DFT results

Task: estimate the HSE06+D3 result for rhombohedral CaMgP2Se6 [#146].
Answer: unit cell volume (hexagonal axes) 716.7 Å³ and number of atoms in the cell 30

Q: What does r²SCAN give for ScHfRh2 [Fm-3m]?
A: The unit cell volume is 270.6 Å³ and the number of atoms in the cell is 16.